* cubic ZnSe(111)A on rhombohedral Sb2TeSe2(0001): r2SCAN+rVV10 interfacial work of separation 0.374 J/m², shortest nearest-neighbour distance across the interface 3.03 Å, interface dipole potential step ΔV 0.696 eV
* tetragonal HfO2(101) on hexagonal MoS2(0001): r2SCAN+rVV10 interfacial work of separation 0.360 J/m², shortest nearest-neighbour distance across the interface 2.92 Å, interface dipole potential step ΔV 0.0316 eV
* cubic YbHg(110) on hexagonal HfB2(10-11): r2SCAN+rVV10 interfacial work of separation 2.37 J/m², shortest nearest-neighbour distance across the interface 2.47 Å, work function difference (YbHg minus HfB2) -0.92 eV
* cubic CoSi2(111) on cubic Cu3TaSe4(110): r2SCAN+rVV10 (remark: this method failed a lab check: work of separation) interfacial work of separation 0.94 J/m²
* P3121 Te(10-10) on Pnnm RuAs2(101): r2SCAN+rVV10 interfacial work of separation 1.65 J/m², shortest nearest-neighbour distance across the interface 2.63 Å, interface dipole potential step ΔV -0.254 eV
* I4/mmm Sr4P2O(110) on R3m CsGeI3(11-20): r2SCAN+rVV10 interfacial work of separation 0.31 J/m², shortest nearest-neighbour distance across the interface 3.39 Å, interface dipole potential step ΔV -2.08 eV
* rhombohedral NaInS2(10-11) on InSe(0001) [P-6m2]: r2SCAN+rVV10 interfacial work of separation 0.247 J/m², shortest nearest-neighbour distance across the interface 2.87 Å, interface dipole potential step ΔV -0.302 eV
* cubic PbSe(110) on tetragonal GeO2(110), coincidence cell 2: r2SCAN+rVV10 interfacial work of separation 0.876 J/m², shortest nearest-neighbour distance across the interface 2.34 Å, interface dipole potential step ΔV -1.42 eV
* cubic ZnSe(110) on rhombohedral SrZrN2(10-14): r2SCAN+rVV10 interfacial work of separation 0.810 J/m², shortest nearest-neighbour distance across the interface 1.93 Å, interface dipole potential step ΔV 2.34 eV
* cubic Co2FeAl(110) on tetragonal TiAl3(001): r2SCAN+rVV10 interfacial work of separation 3.93 J/m², shortest nearest-neighbour distance across the interface 2.38 Å
* tetragonal Rb2HgO2(001) on cubic NiO(100): r2SCAN+rVV10 interfacial work of separation 0.46 J/m², shortest nearest-neighbour distance across the interface 2.43 Å, interface dipole potential step ΔV -2.77 eV
* Pm-3m Rb3AuO(110) on F-43m AlP(110): r2SCAN+rVV10 interfacial work of separation 0.420 J/m², shortest nearest-neighbour distance across the interface 3.52 Å
* rhombohedral Zn2SiO4(21-31) on SiO2(101) [I-42d]: r2SCAN+rVV10 interfacial work of separation 1.23 J/m², shortest nearest-neighbour distance across the interface 1.61 Å, interface dipole potential step ΔV -0.34 eV
* P63/mmc WSe2(0001) on Fd-3m Ag2MoO4(111): r2SCAN+rVV10 interfacial work of separation 0.536 J/m², shortest nearest-neighbour distance across the interface 2.49 Å, interface dipole potential step ΔV -1.81 eV
* rhombohedral Fe2O3(01-12) on orthorhombic GdScO3(110): r2SCAN+rVV10 interfacial work of separation 1.96 J/m², shortest nearest-neighbour distance across the interface 1.85 Å, interface dipole potential step ΔV 1.30 eV
* hexagonal NbN(10-11) on orthorhombic Ba3P4(010): r2SCAN+rVV10 (remark: this method failed a lab check: work of separation) interfacial work of separation 2.23 J/m²
* Bi(0001) on PdSi(111) (MnP structure): r2SCAN+rVV10 interfacial work of separation 1.01 J/m², equilibrium wetting angle θeq 0 °, interfacial distance 1.88 Å
* CoAl(110) on ReB2(11−20) (rhenium diboride structure): r2SCAN+rVV10 interfacial work of separation 4.47 J/m², adhesion work (no more than twice the surface energy of the metal) 4.47 J/m², equilibrium wetting angle θeq 48 °, interfacial distance 1.81 Å
* Pnma SnS(100) on I4/mmm Ca4As2O(101): r2SCAN+rVV10 interfacial work of separation 0.808 J/m², shortest nearest-neighbour distance across the interface 2.72 Å, interface dipole potential step ΔV 1.26 eV
* tetragonal TiAl(110) on hexagonal WC(10-10): r2SCAN+rVV10 interfacial work of separation 4.81 J/m², shortest nearest-neighbour distance across the interface 2.17 Å, work function difference (TiAl minus WC) -1.36 eV
* cubic TbZn(111) on trigonal Ag2BaS2(0001): r2SCAN+rVV10 (remark: this method failed a lab check: work of separation) interfacial work of separation 2.45 J/m²
* RuAl(110) on HfSiO4(100) (zircon structure): r2SCAN+rVV10 (remark: this method failed its lab check) interfacial work of separation 1.00 J/m², adhesion work (no more than twice the surface energy of the metal) 1.00 J/m², equilibrium wetting angle θeq 129 °
* hexagonal Ti(0001) on tetragonal ZrO2(100), coincidence cell 4: r2SCAN+rVV10 (remark: this method failed a lab check: work of separation) interfacial work of separation 2.60 J/m²
* rhombohedral BaSiF6(11-20) on rhombohedral CuRhO2(01-12): r2SCAN+rVV10 interfacial work of separation 0.891 J/m², shortest nearest-neighbour distance across the interface 2.17 Å, interface dipole potential step ΔV -0.0206 eV
* cubic HfO2(111) on cubic InSb(111)A: r2SCAN+rVV10 interfacial work of separation 0.369 J/m², shortest nearest-neighbour distance across the interface 2.81 Å
* Pm-3m Ca3BiN(110) on R-3c AlF3(10-14): r2SCAN+rVV10 interfacial work of separation 0.868 J/m², shortest nearest-neighbour distance across the interface 2.36 Å, interface dipole potential step ΔV -3.19 eV
* Al(001) on NiSi2(110) (fluorite structure): r2SCAN+rVV10 (remark: this method failed its lab check) interfacial work of separation 2.07 J/m², adhesion work (no more than twice the surface energy of the metal) 2.07 J/m², equilibrium wetting angle θeq 43 °
* cubic YNiSb(110) on cubic LiBr(110): r2SCAN+rVV10 interfacial work of separation 0.584 J/m², shortest nearest-neighbour distance across the interface 2.49 Å, interface dipole potential step ΔV 0.791 eV
* trigonal HfSe2(0001) on tetragonal CuInS2(101): r2SCAN+rVV10 interfacial work of separation 0.207 J/m², shortest nearest-neighbour distance across the interface 2.54 Å, interface dipole potential step ΔV -0.180 eV
* F-43m SiGe(110) on P-4m2 AlGaAs2(100) [zincblende (110)], fit 3: r2SCAN+rVV10 interfacial work of separation 1.65 J/m², smallest atom-to-atom distance between the two slabs 2.40 Å, interfacial dipole shift 0.30 eV
* hexagonal GaN(11-20) on trigonal BaSb2O6(10-12): r2SCAN+rVV10 interfacial work of separation 1.51 J/m², shortest nearest-neighbour distance across the interface 1.94 Å, interface dipole potential step ΔV 0.63 eV
* cubic AlSb(110) on hexagonal BeO(11-20): r2SCAN+rVV10 interfacial work of separation 0.12 J/m², shortest nearest-neighbour distance across the interface 2.07 Å, interface dipole potential step ΔV 0.79 eV